{"compound": "tetragonal TiAu4", "space_group": "I4/m, no. 87", "system": "under biaxial strain of +2.4% in the (110) plane", "method": "DFT-PBEsol", "volume [Å³ per atom]": 16.9}
{"compound": "BaCu2GaSn", "space_group": "P4/nmm", "method": "DFT-r2SCAN", "colour CIELAB (L*)": 82, "colour CIELAB (a*)": -1, "colour CIELAB (b*)": 13, "colour CIELAB (C*)": 13}
{"compound": "triclinic NiV3O8", "space_group": "P1, no. 1", "method": "r2SCAN+U", "highest phonon frequency [cm-1]": 1042, "highest longitudinal phonon frequency at gamma [cm-1]": 1042, "mean phonon frequency [cm-1]": 400, "Debye temperature of the mean phonon frequency [K]": 768, "widest phonon gap [cm-1]": 67, "zero point energy [meV/atom]": 74.4}
{"compound": "monoclinic aluminum niobate", "method": "DFT-r2SCAN", "elastic constant (C11) [GPa]": 305, "elastic constant (C12) [GPa]": 138, "elastic constant (C13) [GPa]": 122, "elastic constant (C22) [GPa]": 355, "elastic constant (C23) [GPa]": 96.4, "elastic constant (C33) [GPa]": 363}
{"compound": "KMgPu2Cl8", "space_group": "P2/m", "method": "r2SCAN+rVV10", "sizes of spin moments (with spin-orbit coupling, Pu) [μB]": 4.94, "net spin moment (with spin-orbit coupling) [μB per formula unit]": 10.72}
{"compound": "monoclinic Ba3AuIn3", "space_group": "C2/m, no. 12", "method": "DFT-r2SCAN", "states at the Fermi level [per eV per atom]": 0.65}
{"compound": "SrMgZnF6", "space_group": "P-31c", "system": "at 300 K", "method": "DFT-r2SCAN", "lattice thermal conductivity (a) [W/(m K)]": 3.9, "lattice thermal conductivity (b) [W/(m K)]": 3.9, "lattice thermal conductivity (c) [W/(m K)]": 3.1}
{"compound": "tetragonal Li2PdAl (113) surface", "space_group": "P42/mmc, no. 131", "method": "DFT-r2SCAN", "work function [eV]": 3.56}
{"compound": "amorphous Ni50B35W15", "method": "DFT-r2SCAN", "remark": "a learned potential made the glass; this method failed its lab check", "total thermal conductivity at 300 K [W/(m K)]": 4.91, "electronic thermal conductivity at 300 K [W/(m K)]": 4.27, "vibrational thermal conductivity at 300 K [W/(m K)]": 0.64}
{"compound": "orthorhombic Ag2SnGeS4", "space_group": "Pmn21, no. 31", "system": "S monovacancy, Wyckoff site 4b, x = 0.2, y = 0.19, z = 0.59, growth conditions minimizing the defect formation energy", "method": "r2SCAN with HSE06 band edges", "remark": "further charges may be stable", "formation energy with Fermi level at valence band top (charge +2) [eV]": 0.33, "formation energy with Fermi level at valence band top (charge +1) [eV]": 0.98, "formation energy with Fermi level at valence band top (charge 0) [eV]": 0.97}
{"compound": "monoclinic Ba3Pd4Zn2", "space_group": "C2/m, no. 12", "method": "DFT-r2SCAN", "absorption of a small sphere in water (400 to 700 nm) [μm²/μm³]": 21, "absorption of a small sphere in water (700 to 1350 nm) [μm²/μm³]": 7.4}
{"compound": "orthorhombic Ba2Ir2Zn", "space_group": "Immm, no. 71", "method": "DFT-r2SCAN", "log moment slope with log volume": 1.00, "hydrostatic bulk modulus [GPa]": 63.1}
{"compound": "monoclinic AgTe2", "space_group": "C2/m, no. 12", "method": "r2SCAN+rVV10", "density [g/cm³]": 7.38, "energy above competing phases [meV/atom]": 46, "cohesive energy [eV/atom]": 2.72, "states at Fermi level [per eV per atom]": 0.44}
{"compound": "tetragonal CdZnTe2(100) [zincblende (110)] deposited on cubic La2O3(110)", "method": "r2SCAN+rVV10", "work of separation [J/m²]": 0.49, "shortest distance across [Å]": 2.19, "interface dipole [eV]": 1.77}
{"compound": "tetragonal Sr2RhCu3Ga4", "space_group": "P-4m2, no. 115", "method": "DFT-r2SCAN", "width of hyperbolic range [eV]": 0.00, "mean interband ε2 from 800 to 2500 nm": 40}
{"compound": "FeHfC metallic glass (atomic ratio Fe:Hf:C = 86:8:6)", "method": "DFT-r2SCAN", "remark": "a learned potential made the glass", "density [g/cm³]": 8.442, "mean coordination": 12.307, "mean bond length [Å]": 2.604, "formation energy [eV/atom]": 0.120}
{"compound": "tetragonal thorium nitride iodide", "space_group": "P4/nmm, no. 129", "method": "HSE06+D3(BJ)", "lowest optical phonon at the zone centre (negative if imaginary) [cm⁻¹]": 69.15}
{"compound": "tetragonal CaAuZnGe2", "space_group": "I-4m2, no. 119", "method": "DFT-r2SCAN", "plasma frequency [eV]": 4.95, "rms Fermi velocity [×10⁵ m/s]": 9.63, "resistivity times mean free path [×10⁻¹⁶ Ω m²]": 19.8, "lowest plasma frequency [eV]": 4.49, "highest plasma frequency [eV]": 5.17, "resistivity times mean free path along best axis [×10⁻¹⁶ Ω m²]": 18.5}
{"compound": "double perovskite CaMnTi2O6", "space_group": "P42mc, no. 105", "system": "temp. 300 K", "method": "r2SCAN+U", "lattice thermal conductivity [W/(m K)]": 3.7, "isotopically pure lattice thermal conductivity [W/(m K)]": 3.7, "lattice thermal conductivity in 100 nm grains [W/(m K)]": 3.1, "lattice thermal diffusivity [mm²/s]": 1.2, "isochoric heat capacity [MJ/(m³ K)]": 2.98, "heat capacity weighted anharmonic linewidth percent of frequency": 3.3}
{"compound": "orpiment (As2S3)", "space_group": "P21/c", "system": "electrons", "method": "r2SCAN + SOC", "highest power factor over relaxation time (300 K) [×10¹⁰ W/(m K² s)]": 13, "highest power factor over relaxation time (600 K) [×10¹⁰ W/(m K² s)]": 23, "highest power factor over relaxation time (900 K) [×10¹⁰ W/(m K² s)]": 31}
{"compound": "monoclinic Ni3PtO6", "space_group": "P21/c, no. 14", "method": "r2SCAN+U", "magnetisation [T]": 0.47, "spin polarisation at Fermi level [%]": 100}
{"compound": "CsHg2VCl8", "space_group": "P-1", "method": "r2SCAN+rVV10", "electrons per atom (filled shells, Cl 3p)": 5.5, "band centre from the valence band top (filled shells, Cl 3p) [eV]": -2.74}
{"compound": "monoclinic Ti2WMoC4 (010) surface", "space_group": "C2/m, no. 12", "system": "4.6 Å thick film", "method": "DFT-PBEsol", "work function [eV]": 4.30}
{"compound": "monoclinic Na2ZnFe(PO4)2", "space_group": "P21/c, no. 14", "method": "r2SCAN+U", "energy above hull [meV/atom]": 13, "density [g/cm³]": 3.87}
{"compound": "Li2MnCl6", "space_group": "P21/c", "method": "r2SCAN+U", "field gradient Vzz (Li) [×10²¹ V/m²]": 0.081, "field gradient's asymmetry (Li)": 0.79, "quadrupole coupling size (Li) [MHz]": 0.078, "highest NQR line (Li) [MHz]": 0.043, "field gradient Vzz (Mn) [×10²¹ V/m²]": -2.01, "field gradient's asymmetry (Mn)": 0.54}
{"compound": "cubic BaCaZnCd", "space_group": "F-43m, no. 216", "method": "PET-OMat-S (machine-learned potential)", "formation energy [eV per atom]": -0.24}
{"compound": "Ni5Al6", "space_group": "Immm", "method": "DFT-r2SCAN", "unscreened plasma energy of free electrons [eV]": 5.06, "least unscreened plasma energy over polarisations [eV]": 4.41, "lowest plasmon [eV]": 17.97, "plasmonic quality −ε1/ε2 at 633 nm": 0.19, "sunlight absorbed by an opaque piece [%]": 38, "daylight through a 10 nm film [%]": 41}
{"compound": "hexagonal Hf2V3N5", "space_group": "P-6m2, no. 187", "system": "using the Nb2V3N5 cell parameters", "method": "mTASK", "calculated band gap [eV]": 0.00}
{"compound": "SrCdMn2Cl8", "space_group": "P2/m", "method": "r2SCAN+U+rVV10", "magnetic moment [μB per atom]": 0.00}
{"compound": "cubic LaSb(100) deposited on tetragonal PdS(001)", "method": "r2SCAN+rVV10", "remark": "this method failed a lab check: work of separation", "work of separation [J/m²]": 1.81}
{"compound": "trigonal ScInGaN3", "space_group": "P3m1, no. 156", "method": "MACE-MPA-0 (machine-learned potential)", "formation energy [eV per atom]": -0.55}
{"compound": "rhombohedral ZnCrF6", "space_group": "R-3, no. 148", "method": "DFT-r2SCAN", "lowest optical phonon at the zone centre (negative if imaginary) [cm⁻¹]": 125.2}